At the r²SCAN with HSE06 band edges level, Sn on Bi's site in AgBi3O2(PO4)2 [P1] (site 1a at 0.18 0.59 0.07) shows a charge-state transition level (+1/-1) referenced to the VBM of 1.45 eV and a charge-state transition level (+1/-1) under the CBM of 2.27 eV.
At the r²SCAN with HSE06 band edges level, P on N's site in α-SrCN2 [Pnma] (site 4c at 0.42 0.25 0.32) (remark: further charges may be stable) shows a charge-state transition level (+1/0) referenced to the VBM of 1.01 eV and a charge-state transition level (+1/0) under the CBM of 3.82 eV.
According to PBE0, the C-vacancy pair (C_{Si}–Va_{Si}) in β-Si3N4 (remark: the host may rearrange around C_Si–v_Si(-1); the host may rearrange around C_Si–v_Si(-2); C_Si–v_Si can rearrange into a lower defect) has a charge-state transition level (-1/-2) referenced to the VBM of 2.67 eV.
At the HSE06 level, a Te substitutional on Sb (Te_{Sb}) in half-Heusler DyPtSb (remark: further charges may be stable; 4f levels left out) shows a charge-state transition level (+1/0) referenced to the VBM of 0.77 eV and a charge-state transition level (+1/0) under the CBM of 0.00 eV.
At the DD-RSH-CAM level, a vacant Se site (Va_{Se}) in orthorhombic Cu2MgSiSe4 [Pmn2_1] (site 2a at 0 0.35 0.89) (remark: further charges may be stable) shows a charge-state transition level (+2/+1) referenced to the VBM of 0.60 eV, a charge-state transition level (+2/+1) under the CBM of 2.31 eV, a charge-state transition level (+1/0) referenced to the VBM of 0.77 eV and a charge-state transition level (+1/0) under the CBM of 2.15 eV.
According to HSE06, the N-vacancy pair (N_{O}–Va_{Ga}) in monoclinic InGaZnO4 [P2/m] (an ordered alloy) (remark: the host may rearrange around N_O–v_Ga(0)) has a charge-state transition level (0/-3) referenced to the VBM of 2.84 eV and a charge-state transition level (0/-3) under the CBM of 0.15 eV.
At the r²SCAN with HSE06 band edges level, a Be substitutional on B (Be_{B}) in trigonal Pb2(BO3)Br [P321] (remark: further charges may be stable) shows a charge-state transition level (0/-1) referenced to the VBM of 0.81 eV and a charge-state transition level (0/-1) under the CBM of 3.48 eV.
According to r²SCAN+rVV10 with HSE06 band edges, a F substitutional on Se (F_{Se}) in monoclinic YBiSe3 [P2_1/m] (site 2e at 0.98 0.25 0.66) (remark: further charges may be stable) has a charge-state transition level (+1/0) referenced to the VBM of 1.48 eV and a charge-state transition level (+1/0) under the CBM of 0.44 eV.
According to HSE06, Ni on Mg's site in MgCdTe2 [P3m1] has a charge-state transition level (0/-1) referenced to the VBM of 1.38 eV and a charge-state transition level (0/-1) under the CBM of 0.85 eV.
At the r²SCAN with HSE06 band edges level, a vacant O site (Va_{O}) in sillenite Bi12TiO20 (site 8c at 0.4 0.4 0.4) (remark: further charges may be stable) shows a charge-state transition level (+2/0) referenced to the VBM of 3.15 eV and a charge-state transition level (+2/0) under the CBM of 0.38 eV.
According to HSE06, interstitial O in Mg2GeO4 [Fd-3m] (remark: further charges may be stable) has a charge-state transition level (+1/0) referenced to the VBM of 1.08 eV, a charge-state transition level (+1/0) under the CBM of 4.14 eV, a charge-state transition level (0/-2) referenced to the VBM of 4.32 eV and a charge-state transition level (0/-2) under the CBM of 0.90 eV.
At the r²SCAN with HSE06 band edges level, a native O interstitial (O_{i}) in triclinic Sr2Sc2(B2O5)(BO3)2 [P-1] (remark: further charges may be stable) shows a charge-state transition level (0/-1) referenced to the VBM of 2.17 eV, a charge-state transition level (0/-1) under the CBM of 4.29 eV, a charge-state transition level (-1/-2) referenced to the VBM of 2.32 eV and a charge-state transition level (-1/-2) under the CBM of 4.15 eV.